DFT results

orthorhombic Rb<sub>2</sub>NaCoF<sub>6</sub> (space group Immm)
functional: r2SCAN+U
paramagnetic Curie temperature θ<sub>p</sub>: -5.7 K

rhombohedral ZnFe<sub>2</sub>O<sub>4</sub> (space group R3m)
functional: DFT (r2SCAN)
paramagnetic Curie temperature θ<sub>p</sub>: -761 K
energy width of the spin-wave spectrum: 134 meV
observed: ZnFe2O4 (spinel, Fd-3m): Curie-Weiss temperature 100 K (approximate value, magnetic susceptibility)

tetragonal Ti<sub>5</sub>B<sub>2</sub>Te (space group I4/mcm)
functional: DFT (r2SCAN)
paramagnetic Curie temperature θ<sub>p</sub>: 30 K

monoclinic Sc<sub>2</sub>MnSi<sub>2</sub> (space group C2/m)
functional: DFT (r2SCAN)
paramagnetic Curie temperature θ<sub>p</sub>: -73 K
energy width of the spin-wave spectrum: 288 meV
fastest spin-wave speed: 77 km/s

monoclinic CuMn<sub>5</sub>Cl<sub>12</sub> (space group C2/m)
functional: r2SCAN+U+rVV10
paramagnetic Curie temperature θ<sub>p</sub>: -7.2 K

tetragonal ScCo<sub>2</sub>NiC (space group P4/mmm)
functional: DFT (r2SCAN)
paramagnetic Curie temperature θ<sub>p</sub>: 616 K

trigonal RbLiTcCl<sub>6</sub> (space group P-31c)
functional: r2SCAN+rVV10
paramagnetic Curie temperature θ<sub>p</sub>: -15 K

triclinic CuFeIBr<sub>3</sub> (space group P1)
functional: r2SCAN+U+rVV10
paramagnetic Curie temperature θ<sub>p</sub>: -63 K